Simulation summary

r2SCAN run on Ti3Ta3Ge4 in Amm2 finished: unscreened Drude plasma frequency ħω_p = 2.91 eV, minimum Drude plasma frequency over polarization directions = 2.75 eV, lowest volume plasmon energy Ep = 19.69 eV, opaque-surface solar absorptance α_sol = 45 %, T_vis of a 10 nm film = 25 %, hyperbolic bandwidth = 0.00 eV
r2SCAN run on Ta4Nb in I4/m finished: unscreened Drude plasma frequency ħω_p = 7.74 eV, minimum Drude plasma frequency over polarization directions = 7.47 eV, lowest volume plasmon energy Ep = 22.34 eV, −Re(ε)/Im(ε) at a wavelength of 633 nm = 0.52, opaque-surface solar absorptance α_sol = 32 %, T_vis of a 10 nm film = 41 %
r2SCAN run on Mg2Cu3Al in P63/mmc finished: unscreened Drude plasma frequency ħω_p = 5.53 eV, minimum Drude plasma frequency over polarization directions = 5.04 eV, lowest volume plasmon energy Ep = 13.13 eV, −Re(ε)/Im(ε) at a wavelength of 633 nm = 0.27, opaque-surface solar absorptance α_sol = 28 %, T_vis of a 10 nm film = 17 %
r2SCAN run on LaAg3Zn in I4mm finished: unscreened Drude plasma frequency ħω_p = 4.50 eV, minimum Drude plasma frequency over polarization directions = 4.34 eV, lowest volume plasmon energy Ep = 8.95 eV, −Re(ε)/Im(ε) at a wavelength of 633 nm = 1.2, opaque-surface solar absorptance α_sol = 29 %, T_vis of a 10 nm film = 40 %